Within r2SCAN, PdPtBi2 [P-3m1] is found to have a bare intraband plasma frequency ħω_p of 6.83 eV, a minimum unscreened ħω_p over polarizations of 5.99 eV, a lowest plasmon energy of 13.59 eV, a plasmonic quality factor −ε<sub>1</sub>/ε<sub>2</sub> at 633 nm of 0.86, a solar absorptance of an opaque sample of 28 % and a visible light transmission (VLT) through a 10 nm film of 26 %.

La6Mg23Sb [Fm-3m] was studied in r2SCAN, where its bare intraband plasma frequency ħω_p equals 1.92 eV, its lowest plasmon energy equals 11.09 eV, its plasmonic quality factor −ε<sub>1</sub>/ε<sub>2</sub> at 633 nm equals 0.61, its solar absorptance of an opaque sample equals 34 %, its visible light transmission (VLT) through a 10 nm film equals 26 % and its average interband contribution to Im(ε) in the 800–2500 nm range equals 53.

Within r2SCAN, Sc4PtZn3 [P4/mmm] is found to have a bare intraband plasma frequency ħω_p of 4.49 eV, a minimum unscreened ħω_p over polarizations of 3.92 eV, a lowest plasmon energy of 13.00 eV, a plasmonic quality factor −ε<sub>1</sub>/ε<sub>2</sub> at 633 nm of 0.13, a solar absorptance of an opaque sample of 46 % and a visible light transmission (VLT) through a 10 nm film of 35 %.

Within r2SCAN, YAu7Zn5 [Imm2] is found to have a bare intraband plasma frequency ħω_p of 5.06 eV, a minimum unscreened ħω_p over polarizations of 4.86 eV, a plasmonic quality factor −ε<sub>1</sub>/ε<sub>2</sub> at 633 nm of 0.98, a solar absorptance of an opaque sample of 26 %, a visible light transmission (VLT) through a 10 nm film of 25 % and a width of the hyperbolic frequency range of 0.00 eV.

PtAgAuZn [P4mm] was studied in r2SCAN, where its bare intraband plasma frequency ħω_p equals 7.36 eV, its plasmonic quality factor −ε<sub>1</sub>/ε<sub>2</sub> at 633 nm equals 1.1, its solar absorptance of an opaque sample equals 27 %, its visible light transmission (VLT) through a 10 nm film equals 33 %, its width of the hyperbolic frequency range equals 0.00 eV and its average interband contribution to Im(ε) in the 800–2500 nm range equals 28.

Within r2SCAN, YZnIn [P-6m2] is found to have a bare intraband plasma frequency ħω_p of 4.88 eV, a minimum unscreened ħω_p over polarizations of 4.55 eV, a lowest plasmon energy of 12.96 eV, a solar absorptance of an opaque sample of 46 %, a visible light transmission (VLT) through a 10 nm film of 33 % and a width of the hyperbolic frequency range of 0.00 eV.

Hf<sub>4</sub>ZnC<sub>2</sub>As [P-6m2] was studied in r2SCAN, where its bare intraband plasma frequency ħω_p equals 4.17 eV, its minimum unscreened ħω_p over polarizations equals 1.90 eV, its lowest plasmon energy equals 19.27 eV, its solar absorptance of an opaque sample equals 48 %, its visible light transmission (VLT) through a 10 nm film equals 39 % and its width of the hyperbolic frequency range equals 0.00 eV.

Within r2SCAN, La<sub>2</sub>Ni<sub>4</sub>SnAs<sub>3</sub> [P-4m2] is found to have a bare intraband plasma frequency ħω_p of 3.68 eV, a minimum unscreened ħω_p over polarizations of 2.80 eV, a lowest plasmon energy of 15.18 eV, a solar absorptance of an opaque sample of 48 %, a visible light transmission (VLT) through a 10 nm film of 32 % and a width of the hyperbolic frequency range of 0.00 eV.

Within r2SCAN, Hf<sub>5</sub>ZrN<sub>5</sub> [C2/m] is found to have a bare intraband plasma frequency ħω_p of 4.13 eV, a minimum unscreened ħω_p over polarizations of 3.79 eV, a lowest plasmon energy of 19.01 eV, a plasmonic quality factor −ε<sub>1</sub>/ε<sub>2</sub> at 633 nm of 0.52, a solar absorptance of an opaque sample of 35 % and a visible light transmission (VLT) through a 10 nm film of 29 %.

Ac2SI2 [R-3m] was studied in r²SCAN+rVV10, where its bare intraband plasma frequency ħω_p equals 1.68 eV, its minimum unscreened ħω_p over polarizations equals 0.14 eV, its lowest plasmon energy equals 2.06 eV, its transparency window width above the plasmon energy equals 0.00 eV and its solar absorptance of an opaque sample equals 56 %.

Ag2AsS2 [C2/m] was studied in r2SCAN, where its bare intraband plasma frequency ħω_p equals 2.32 eV, its minimum unscreened ħω_p over polarizations equals 0.41 eV, its lowest plasmon energy equals 16.86 eV, its solar absorptance of an opaque sample equals 68 %, its visible light transmission (VLT) through a 10 nm film equals 68 % and its width of the hyperbolic frequency range equals 0.87 eV.

Within r2SCAN, SrAgZn<sub>11</sub> [C2/m] is found to have a bare intraband plasma frequency ħω_p of 6.03 eV, a minimum unscreened ħω_p over polarizations of 5.10 eV, a lowest plasmon energy of 11.34 eV, a plasmonic quality factor −ε<sub>1</sub>/ε<sub>2</sub> at 633 nm of 0.67, a solar absorptance of an opaque sample of 23 % and a visible light transmission (VLT) through a 10 nm film of 15 %.

Within r2SCAN, CrB-type PrGa is found to have a bare intraband plasma frequency ħω_p of 2.92 eV, a minimum unscreened ħω_p over polarizations of 2.62 eV, a lowest plasmon energy of 12.69 eV, a solar absorptance of an opaque sample of 51 %, a visible light transmission (VLT) through a 10 nm film of 33 % and a width of the hyperbolic frequency range of 0.00 eV.

HfZnGe [I4/mmm] was studied in r2SCAN, where its bare intraband plasma frequency ħω_p equals 4.56 eV, its minimum unscreened ħω_p over polarizations equals 3.20 eV, its lowest plasmon energy equals 17.19 eV, its solar absorptance of an opaque sample equals 47 %, its visible light transmission (VLT) through a 10 nm film equals 24 % and its width of the hyperbolic frequency range equals 0.00 eV.

Ti<sub>4</sub>AlC<sub>2</sub>Sb [P-6m2] was studied in r2SCAN, where its bare intraband plasma frequency ħω_p equals 3.95 eV, its minimum unscreened ħω_p over polarizations equals 1.87 eV, its lowest plasmon energy equals 16.83 eV, its plasmonic quality factor −ε<sub>1</sub>/ε<sub>2</sub> at 633 nm equals 0.11, its solar absorptance of an opaque sample equals 44 % and its visible light transmission (VLT) through a 10 nm film equals 32 %.

Within r2SCAN, Ag2SnBi [P4/mmm] is found to have a bare intraband plasma frequency ħω_p of 7.07 eV, a minimum unscreened ħω_p over polarizations of 6.46 eV, a lowest plasmon energy of 11.13 eV, a plasmonic quality factor −ε<sub>1</sub>/ε<sub>2</sub> at 633 nm of 0.90, a solar absorptance of an opaque sample of 24 % and a visible light transmission (VLT) through a 10 nm film of 23 %.